ScBiO3 (space group R3c) was studied in SevenNet-0 (machine-learned potential), where its unit cell volume (hexagonal axes, 30 atoms) equals 422.0 Å³. YCo3 (space group R-3m) was studied in r²SCAN, where its unit cell volume (hexagonal axes, Z = 3) equals 200.2 Å³. NaHfON (space group P21/m) was studied in r²SCAN, where its unit cell volume (Z = 2) equals 100.7 Å³. RbSrBi (space group P-62m) was studied in r2SCAN+rVV10, where its unit cell volume equals 384.3 Å³ and its number of formula units Z equals 3. Within rev-vdW-DF2, SnGe4SSe4 (space group C2/m) is found to have a unit cell volume (20 atoms) of 472.5 Å³. β′-AuZn was studied in LDA, where its unit cell volume (Z = 1) equals 29.82 Å³. Within HSEsol, Rb2LiP (space group Cmcm) is found to have a unit cell volume of 491.2 Å³ and a number of atoms in the cell of 16. Within r²SCAN, Ru7C (space group P-6m2) is found to have a unit cell volume (8 atoms) of 100.9 Å³. Ti8C3N2 (space group C2/m) was studied in r²SCAN, where its unit cell volume (26 atoms) equals 312.9 Å³ and its volume per atom equals 12.03 Å³. Within PBEsol, Cd2Pb2SeTe3 (space group Fmm2) is found to have a unit cell volume of 1222 Å³, a number of atoms in the cell of 32 and a volume per atom of 38.19 Å³. V9Mo (space group C2/m) was studied in r²SCAN, where its unit cell volume (20 atoms) equals 270.3 Å³ and its volume per atom equals 13.51 Å³. Au4MnCu (space group P2/m) was studied in SevenNet-0 (machine-learned potential), where its unit cell volume (6 atoms) equals 99.23 Å³. ZnTe (space group F-43m) was studied in r2SCAN+D3, where its unit cell volume equals 224.6 Å³, its number of atoms in the cell equals 8 and its volume per atom equals 28.07 Å³. CaH4Se2Br2 (space group C2/m) was studied in AM05, where its unit cell volume equals 443.5 Å³ and its number of atoms in the cell equals 18. Ru6CuRhAl16 (space group C2/m) was studied in r²SCAN, where its unit cell volume equals 660.7 Å³ and its number of atoms in the cell equals 48. Within LDA, Pd2CuSn (space group P4/mmm) is found to have a unit cell volume of 58.56 Å³ and a number of atoms in the cell of 4. Within rVV10, Pt4S3Se5 (space group Cm) is found to have a unit cell volume of 498.6 Å³ and a number of atoms in the cell of 24. Within r²SCAN, ZnCdGe2P2As2 (space group C2) is found to have a unit cell volume of 359.8 Å³, a number of atoms in the cell of 16 and a volume per atom of 22.49 Å³. Within r²SCAN, A15 Nb3Si is found to have a unit cell volume of 132.5 Å³, a number of atoms in the cell of 8 and a volume per atom of 16.57 Å³. Within r²SCAN, NaPuO3 (space group Pnma) is found to have a unit cell volume of 274.0 Å³ and a number of formula units Z of 4. Within vdW-DF-cx, Bi2SnTe4 (space group R-3m) is found to have a unit cell volume (hexagonal axes) of 697.6 Å³ and a number of atoms in the cell of 21. Within r2SCAN+rVV10, MgAl2GeN4 (space group Pmn21) is found to have a unit cell volume (Z = 2) of 175.8 Å³ and a volume per atom of 10.99 Å³. Within r2SCAN+rVV10, Na3As-type sodium antimonide is found to have a unit cell volume of 230.0 Å³, a number of formula units Z of 2 and a volume per atom of 28.75 Å³. NH4SbCl6 (space group C2/c) was studied in r2SCAN+rVV10, where its unit cell volume (48 atoms) equals 868.8 Å³. HfSn4Se9Te (space group P3m1) was studied in r2SCAN+rVV10, where its unit cell volume (Z = 1) equals 399.8 Å³. Within PBE, carbon (space group Fd-3m) is found to have a unit cell volume (8 atoms) of 45.66 Å³. Within r2SCAN+rVV10, Cs2MgI2Br2 (space group I4/mmm) is found to have a unit cell volume (14 atoms) of 588.8 Å³. TaAs (space group I41md) was studied in r2SCAN+rVV10, where its unit cell volume equals 137.6 Å³ and its number of atoms in the cell equals 8. Within SevenNet-0 (machine-learned potential), Sc2InAlN4 (space group P3m1) is found to have a unit cell volume of 111.7 Å³ and a number of atoms in the cell of 8. Within HSE06, Be2CdHgSe4 (space group I-4) is found to have a unit cell volume of 354.9 Å³ and a number of formula units Z of 2. Within HSE06, CaPb2Hf3O9 (space group Cmmm) is found to have a unit cell volume (Z = 2) of 412.9 Å³ and a volume per atom of 13.76 Å³. TiMo2 (space group Fd-3m) was studied in MACE-MPA-0 (machine-learned potential), where its unit cell volume (Z = 8) equals 400.4 Å³ and its volume per atom equals 16.68 Å³.